First-principles data

| compound | space group | case | observed | functional | computed energy gap [eV] |
|---|---|---|---|---|---|
| 2H-WSe2 | P63/mmc | (0001) biaxial strain, ε∥ = +4.5%, ε⊥ = 0 | WSe2 (P63/mmc): band gap 1.2 eV (n-type) | r2SCANh | 1.00 |
| Tl2HgF8 | C2/m | - | - | HSE06 | 2.67 |
| CuAs2O6 | P-1 | uniaxially strained by -2.4% along [010], zero transverse strain | - | CAM-B3LYP | 7.19 |
| CdHg2Se3 | Cc | - | - | B1WC | 0.39 |
| TiTaNiCu2 | P4/nmm | (110) biaxial strain, ε∥ = -3.6%, ε⊥ = 0 | - | r2SCAN | 0.00 |
| SnGeCSi5 | P222 | +3% uniaxial strain along [001], other dimensions held | - | HSE06 | 0.00 |
| Mg2UNb3N6 | C2/m | - | - | HSE06 | 0.00 |
| CdGeSb2Te4I2 | P-3m1 | - | - | HSE06 | 1.02 |